Computed values

* amorphous iron-yttrium-silicon-boron (60 at.% Fe, 19 at.% Y, 7 at.% Si and 14 at.% B): r²SCAN (remark: a learned potential made the glass) vibrational specific heat (harmonic, T = 500 K) 0.445 J g⁻¹ K⁻¹, vibrational specific heat (harmonic, T = 600 K) 0.451 J g⁻¹ K⁻¹
* erbium nickel silicide (ErNiSi3) in Cmmm, No. 65: r²SCAN real dielectric function ε1(633 nm) 8.1, imaginary part of the dielectric function at 633 nm 20
* Zr-Mn-Cu compound Zr2MnCu in Immm, No. 71, biaxially strained by -3% in the (001) plane: r²SCAN density of states within about 0.4 eV of the Fermi energy 0.757 states/eV per atom, E_strain 19.18 meV/atom, mean in-plane normal stress in the tension-positive convention -5.967 GPa
* radium cobalt rhenium oxide (Ra4CoRe2O12) in R-3m, No. 166: r2SCAN+U volume per atom 14.6 Å³/atom
* La4GeBiTe2 in P2/m, No. 10: r2SCAN+rVV10 closest La–Ge contact distance 3.10 Å, closest La–Bi contact distance 3.22 Å, closest La–Te contact distance 3.25 Å
* TbMoO4Cl in C2/m, No. 12: r²SCAN ΔEf -2.75 eV atom⁻¹
* beta-strontium cyanamide in R-3m, No. 166, under 2 GPa: DFT-LDA electron effective mass 0.57 m_e
* MnMo4 in R-3m: HSE (remark: not the ground state; doubtful) lowest zone-centre optic mode frequency (negative when imaginary) 186.6 cm⁻¹
* Pd3Sb2S8 in P-3m1: rVV10 volume per atom 25.9 Å³/atom
* iridium palladium boride (IrPdB) in Fdd2, No. 43: r²SCAN ħω_p 3.34 eV, RMS Fermi velocity 3.61 ×10⁵ m/s, ρλ 16.9 ×10⁻¹⁶ Ω m², minimum plasma frequency 2.72 eV, ωp,max 3.67 eV, product of resistivity and electron mean free path along the most favourable axis 14.3 ×10⁻¹⁶ Ω m²
* tantalum nickel telluride (TaNi2Te3), Pd substitutional on Ni (PdNi) (9-fold site) in a sheet, 1 out of 12: v2-sregTM density of states within about 0.4 eV of the Fermi energy 0.548 states/eV per atom
* LiLa3GeS7 in P63, No. 173: HSE calculated energy gap 2.85 eV [lab value: band gap = 3.02 eV (hexagonal)]
* LiAcOI2 in P4/nmm, No. 129: r2SCAN+rVV10 energy above the convex hull 10 meV/atom, atomization energy per atom 4.64 eV atom⁻¹, ρ_calc 6.04 g/cm3, SOC-corrected formation energy -2.386 eV atom⁻¹
* hafnium chromium phosphide (HfCr6P4) in P-6m2, No. 187: GGA-PBEsol elastic modulus C33 312.0 GPa, elastic modulus C44 135.2 GPa, Voigt-Reuss-Hill Poisson ratio ν_VRH 0.315, isotropic aggregate VP 6.976 km s⁻¹, polycrystalline transverse sound velocity 3.623 km s⁻¹, Debye temperature derived from elastic moduli 525.9 K
* lithium rhodium chloride (LiRhCl4) in P2/m, No. 10: r2SCAN+rVV10 electron m* (∥ b) 0.75 m_e, effective electron mass at 4° to the ab-plane normal 2.7 m_e, conduction-band effective mass at 4° from the a axis 4.4 m_e
* lanthanum scandium aluminum oxide (La2ScAlO6) in C2/m, No. 12: HSE ΔEf -3.55 eV atom⁻¹